Pt<sub>4</sub>CuZn<sub>8</sub> (Pmm2); r2SCAN; plasma frequency: 5.60 eV; root-mean-square Fermi velocity: 8.66 ×10⁵ m/s; λ × ρ<sub>0</sub>: 14.3 ×10⁻¹⁶ Ω m²; ω<sub>p</sub>,min: 4.46 eV; maximum plasma energy ħω_p: 6.85 eV; resistivity scaling figure of merit ρλ for the best axis: 9.93 ×10⁻¹⁶ Ω m²
amorphous Ge29S64Te7; r2SCAN+rVV10 (remark: a learned potential made the glass; its conductivities tend to be high); κ<sub>min</sub> (Cahill-Pohl, 300 K): 0.32 W m-1 K-1; high-T Cahill-Watson-Pohl minimum thermal conductivity: 0.33 W m-1 K-1; compressional wave velocity: 2.62 km/s; shear-wave velocity V<sub>S</sub>: 1.44 km/s
In0.1875Al0.125Ga0.6875As/Al0.9375Ga0.0625As on GaAs(001); HSE06 + spin-orbit coupling; conduction band offset ΔE<sub>c</sub> (positive if lower in In<sub>0.1875</sub>Al<sub>0.125</sub>Ga<sub>0.6875</sub>As): 0.187 eV; valence band offset ΔE<sub>v</sub> (positive if lower in Al<sub>0.9375</sub>Ga<sub>0.0625</sub>As): 0.552 eV; calculated bandgap of In<sub>0.1875</sub>Al<sub>0.125</sub>Ga<sub>0.6875</sub>As: 1.23 eV; calculated bandgap of Al<sub>0.9375</sub>Ga<sub>0.0625</sub>As: 1.97 eV
Co(OH)<sub>2</sub> (C2/m); r2SCAN+U+rVV10; shear modulus μ: 38.4 GPa; E-modulus: 96.8 GPa; Poisson ratio (ν): 0.26; D<sub>calc</sub>: 3.91 g/cc; bulk modulus B: 61.6 GPa; elastic anisotropy (universal index): 0.50 [experiment: Co(OH)2 (P-3m1): bulk modulus 73.3 GPa; Co(OH)2 (β, C6 type, P-3m1): density 3.81 g/cm³]
AgHgSe (C2/m); r2SCAN+rVV10; energy above the hull (EAH): 38 meV/atom; cohesive energy of the solid: 2.34 eV per atom; D<sub>calc</sub>: 8.74 g/cc; spin-orbit-corrected formation energy per atom: -0.132 eV per atom
Mg5NiO6 (C2/m); r2SCAN+U; isochoric specific heat capacity (298 K): 0.806 J/g·K
Hf4RhGa3 (Pmm2); r2SCAN; product of resistivity and electron mean free path along the least favourable axis: 41.1 ×10⁻¹⁶ Ω m²
BaSiN2 (Cmce); derived from HSE06, and from the study of doping limits (r2SCAN, against HSE06's band edges); doping-limit window width: 3.38 eV
Y3ScO6 (R-3), Cl on O's site, site 18f at 0.03 0.21 0.4; HSE06; emission bandwidth at 300 K for hole capture by a center of charge 0: 0.71 eV
Mg2SnSe4 (Pnma); HSE06; calculated electronic band gap: 2.40 eV
Au<sub>4</sub>SnP<sub>10</sub> (R3m); r2SCAN; V<sub>zz</sub>(Sn): -9.33 ×10²¹ V/m²; (V<sub>xx</sub> − V<sub>yy</sub>)/V<sub>zz</sub> at the Sn site: 0.00
LaHfCo<sub>6</sub>B<sub>4</sub> (Pmmm); r2SCAN; volume per atom: 10.8 Å³ per atom